DFT results

Formula, Space group, System, Theory, Remark, Result
monoclinic Cu2HgSiSe3S, No. 8, "V_Se, 2a position (0.64, 0, 0.21), optimal growth conditions for forming this defect", r2SCAN with HSE06 band edges, -, ΔEf(q = +2) with the Fermi energy at the VBM 1.20 eV; ΔEf(q = +1) with the Fermi energy at the VBM 2.14 eV; ΔEf(q = 0) with the Fermi energy at the VBM 1.38 eV; ΔEf(q = -1) with the Fermi energy at the VBM 2.32 eV; ΔEf(q = -2) with the Fermi energy at the VBM 3.71 eV
cubic Mg2GeO4 (magnesium orthogermanate), No. 227, "Ge_Mg, defect formation energy minimized over growth conditions", r2SCAN with HSE06 band edges, further charges may be stable, ΔEf(q = +2) with the Fermi energy at the VBM -5.25 eV; ΔEf(q = +1) with the Fermi energy at the VBM -1.14 eV; ΔEf(q = 0) with the Fermi energy at the VBM 2.73 eV